Simulation summary

Calculations on Na2CaPbCl8 in P2/m with r2SCAN+rVV10 yield an effective mass mn* for electrons 2° away from [101] of 0.85 mₑ, an electron effective mass along the b axis of 1.4 mₑ and an electron effective mass along [10−1] of 2.0 mₑ.
Calculations on BaPaPO2 in P4mm with r2SCAN yield a conduction-band effective mass parallel to the ab plane of 10 mₑ and an electron effective mass along the c axis of 21 mₑ.
With r2SCAN, we obtain for LaCuO3 in R-3c a conduction-band effective mass parallel to the ab plane of 1.4 mₑ and an electron effective mass along the c axis of 1.1 mₑ.